Simulation summary

| Compound | Space group | Functional | Remark | Result |
|---|---|---|---|---|
| tetragonal WMoO<sub>6</sub> | #123 | r²SCAN | - | volume of the conventional unit cell 109.8 Å³; number of formula units Z 1; volume per atom 13.73 Å³ |
| orthorhombic Ir<sub>2</sub>PdMg<sub>3</sub> | #65 | GGA-PBEsol | - | volume of the conventional unit cell 178.4 Å³; number of formula units Z 2 |
| HfAl7 | Fm-3m | PET-OMat-S (machine-learned potential) | - | volume of the conventional unit cell 548.2 Å³; number of formula units Z 4 |
| monoclinic Hf<sub>3</sub>Si<sub>3</sub>N<sub>8</sub> | #6 | WC | - | volume of the conventional unit cell 187.1 Å³; number of atoms in the cell 14 |
| cubic Ni<sub>2</sub>AuSn | #225 | GGA-PBEsol | - | volume of the conventional unit cell (16 atoms) 227.2 Å³; volume per atom 14.20 Å³ |
| tetragonal ordered Mg<sub>0.5</sub>Cd<sub>0.5</sub>O | #129 | DFT-LDA | - | volume of the conventional unit cell (8 atoms) 88.68 Å³; volume per atom 11.09 Å³ |
| 1T-HfS2 | P-3m1 | PBE+D3(BJ) | - | volume of the conventional unit cell (3 atoms) 64.68 Å³; volume per atom 21.56 Å³ |
| V14N15 | P-6m2 | r²SCAN | - | volume of the conventional unit cell (Z = 1) 246.5 Å³ |
| tetragonal BaRu<sub>2</sub>Rh<sub>2</sub>B<sub>4</sub> | #81 | GGA-PBE | - | volume of the conventional unit cell 238.3 Å³; number of atoms in the cell 18 |
| NaBiNiWO6 | P21 | r2SCANh | - | volume of the conventional unit cell 233.2 Å³; number of atoms in the cell 20 |
| trigonal BaFeRhO<sub>6</sub> | #149 | r2SCAN-L | doubtful | volume of the conventional unit cell (Z = 1) 127.0 Å³ |
| tetragonal CaNi<sub>2</sub>P<sub>2</sub> | #139 | AM05 | - | volume of the conventional unit cell 137.7 Å³; number of formula units Z 2 |
| monoclinic Cu<sub>2</sub>ZnIn<sub>2</sub>S<sub>5</sub> | #8 | MACE-MPA-0 (machine-learned potential) | - | volume of the conventional unit cell (Z = 2) 432.2 Å³; volume per atom 21.61 Å³ |
| monoclinic Y<sub>4</sub>N<sub>2</sub>SeS<sub>2</sub> | #12 | r²SCAN | - | volume of the conventional unit cell (18 atoms) 393.8 Å³ |
| tetragonal manganese(II) oxide (MnO) | #131 | DFT-LDA | not the ground state | volume of the conventional unit cell 40.36 Å³; number of atoms in the cell 4; volume per atom 10.09 Å³ |
| W3MoS8 | P-6m2 | PBE+D3(BJ) | - | volume of the conventional unit cell 208.8 Å³; number of formula units Z 1 |
| trigonal ThMg<sub>2</sub>Si<sub>2</sub> | #164 | r²SCAN | - | volume of the conventional unit cell (5 atoms) 118.7 Å³ |
| RhPt3Zn4 | P4/mmm | r²SCAN | - | volume of the conventional unit cell (8 atoms) 111.2 Å³; volume per atom 13.90 Å³ |
| rhombohedral DyBiTe<sub>3</sub> | #160 | r2SCAN+rVV10 | - | volume of the conventional unit cell (hexagonal axes, 15 atoms) 515.5 Å³ |
| tetragonal Mg<sub>2</sub>NbIn | #123 | SOGGA11 | - | volume of the conventional unit cell 82.58 Å³; number of formula units Z 1; volume per atom 20.64 Å³ |
| tetragonal WMoPd<sub>4</sub> | #123 | r2SCAN+SOC | - | volume of the conventional unit cell 89.92 Å³; number of formula units Z 1 |
| tetragonal MgMoPt<sub>2</sub> | #123 | r²SCAN | - | volume of the conventional unit cell 61.32 Å³; number of formula units Z 1 |
| monoclinic Pb<sub>7</sub>S<sub>2</sub>Se<sub>2</sub>Te<sub>3</sub> | #12 | HSE | - | volume of the conventional unit cell (28 atoms) 860.9 Å³; volume per atom 30.75 Å³ |
| Ti4MoWAl6 | C2/m | PET-OMAD-S (machine-learned potential) | - | volume of the conventional unit cell 369.2 Å³; number of atoms in the cell 24 |
| monoclinic cadmium orthosilicate (Cd<sub>2</sub>SiO<sub>4</sub>) | #12 | GGA-PBEsol | - | volume of the conventional unit cell 151.7 Å³; number of formula units Z 2 |
| tetragonal Ta<sub>7</sub>Ni | #139 | vdW-DF2 | - | volume of the conventional unit cell (16 atoms) 294.9 Å³ |
| orthorhombic MnFe<sub>2</sub>Co<sub>2</sub> | #69 | MEAM (force field) | - | volume of the conventional unit cell (20 atoms) 231.2 Å³ |
| orthorhombic CsFe<sub>2</sub>F<sub>6</sub> | #74 | HSE | - | volume of the conventional unit cell 589.7 Å³; number of formula units Z 4; volume per atom 16.38 Å³ |
| Rb3BiNp2Se6 | C2/m | r2SCAN+rVV10 | - | volume of the conventional unit cell 767.5 Å³; number of atoms in the cell 24 |
| Cu2SnTe3 | Cm | DFT-LDA | - | volume of the conventional unit cell 331.5 Å³; number of atoms in the cell 12; volume per atom 27.63 Å³ |
| hexagonal CuAg | #191 | optB86b-vdW | - | volume of the conventional unit cell (Z = 3) 99.60 Å³; volume per atom 16.60 Å³ |
| monoclinic Lu<sub>2</sub>SiCl<sub>2</sub> | #12 | rev-vdW-DF2 | - | volume of the conventional unit cell 243.4 Å³; number of atoms in the cell 10; volume per atom 24.34 Å³ |